Simulation summary

- Ca2TiSnO6 in P4/mmm: DFT-PBEsol volume of the conventional unit cell (Z = 1) 121.9 Å³, volume per atom 12.19 Å³
- 1T-TiSe2 in P-3m1: HSE06+D3(BJ) cell volume (Z = 1) 60.58 Å³
- Y2ZnGeO6 in P-1: DFT-r2SCAN volume of the conventional unit cell 269.6 Å³, number of atoms in the cell 20
- KAu in Cmcm, no. 63: SOGGA11 volume of the conventional unit cell 329.8 Å³, number of formula units Z 4
- Ti$_{2}$CuSb$_{3}$ in P$\bar{4}$m2, no. 115: DFT-PBEsol volume of the unit cell 114.8 Å³, number of atoms in the cell 6, volume per atom 19.13 Å³
- ZrWC in Ima2, no. 46: PET-MAD-S 1.6 (machine-learned potential) unit cell volume (12 atoms) 160.1 Å³
- Ga$_{2}$Al$_{4}$As$_{3}$Sb$_{3}$ in P3m1, no. 156: r2SCAN+rVV10 volume of the conventional unit cell (Z = 1) 311.0 Å³, volume per atom 25.92 Å³
- PoGa$_{2}$Se$_{4}$ in I4/m, no. 87: DFT-PBEsol cell volume V 361.7 Å³, number of atoms in the cell 14, volume per atom 25.83 Å³
- LiBeP in P4/nmm, no. 129: BLYP cell volume V (6 atoms) 80.90 Å³
- ZrMoN$_{2}$ in P$\bar{3}$m1, no. 164: DFT-PBE cell volume (Z = 1) 44.73 Å³
- Y3AlS6 in Cmc21: DFT-r2SCAN conventional cell volume 914.4 Å³, number of atoms in the cell 40
- K3Sb in P63/mmc: MS2 unit cell volume (8 atoms) 344.4 Å³
- CsHg$_{2}$ in Imma, no. 74: DFT-HSE06 (remark: doubtful: it relaxed to a cell whose proportions differ from the given one's by over 8%) unit cell volume (Z = 4) 497.3 Å³, volume per atom 41.44 Å³
- Sr2Pd2Cd in Immm: DFT-r2SCAN unit cell volume 254.3 Å³, number of atoms in the cell 10, volume per atom 25.43 Å³
- Be$_{2}$CuAlS$_{4}$ in I$\bar{4}$2m, no. 121: DFT-PBEsol unit-cell volume 257.0 Å³, number of formula units Z 2
- Nb$_{3}$W$_{3}$C$_{5}$ in Cm, no. 8: PET-OMat-S (machine-learned potential) volume of the conventional unit cell 260.3 Å³, number of atoms in the cell 22
- rock salt ScSb in Fm$\bar{3}$m, no. 225: DFT (LDA) volume of the conventional unit cell (8 atoms) 189.9 Å³
- AsGaS₄ in #82: MACE-MPA-0 (machine-learned potential) unit-cell volume (12 atoms) 307.0 Å³
- Na$_{2}$CdSnTe$_{4}$ in I$\bar{4}$, no. 82: SOGGA11 conventional cell volume (Z = 2) 687.2 Å³
- PtHgCd in P-62m: DFT-r2SCAN unit cell volume (Z = 3) 168.1 Å³
- RbNaWS$_{4}$ in P2$_{1}$/m, no. 11: r2SCAN+rVV10 volume of the unit cell 385.0 Å³, number of atoms in the cell 14
- InGa$_{4}$As$_{2}$N$_{2}$Sb in Cm, no. 8: DFT-PBEsol unit cell volume 386.4 Å³, number of formula units Z 2
- Nb$_{6}$MoPt in I4/mmm, no. 139: DFT-r2SCAN unit cell volume (16 atoms) 276.8 Å³
- TaNb6Pd in I4/mmm: DFT-PBEsol volume of the conventional unit cell 274.8 Å³, number of formula units Z 2
- Zr2TiTe2 in I4/mmm: r2SCAN+rVV10 unit cell volume (10 atoms) 246.9 Å³, volume per atom 24.69 Å³
- Sr$_{2}$HgO$_{3}$ in R$\bar{3}$m, no. 166: DFT-PBEsol volume of the conventional unit cell (hexagonal axes) 337.6 Å³, number of atoms in the cell 18
- Al$_{3}$TiO$_{5}$N in P1, no. 1: DFT-r2SCAN unit cell volume (10 atoms) 90.70 Å³
- chalcopyrite AgGaS2 in I-42d: MACE-MPA-0+D3(BJ) (machine-learned potential) unit cell volume 340.6 Å³, number of atoms in the cell 16
- Mn2HgS3 in P3m1: DFT-PBEsol volume of the unit cell (Z = 2) 271.3 Å³
- La$_{2}$FeO$_{4}$ in Fmmm, no. 69: DFT-PBEsol (remark: not the ground state) unit cell volume 374.4 Å³, number of atoms in the cell 28
- MnFeCo$_{2}$ in I$\bar{4}$m2, no. 119: MEAM (force field) (remark: not the ground state) unit cell volume (Z = 2) 91.60 Å³
- PbSnO$_{2}$S in I4mm, no. 107: PBE+D3(BJ) volume of the conventional unit cell 173.6 Å³, number of formula units Z 2, volume per atom 17.36 Å³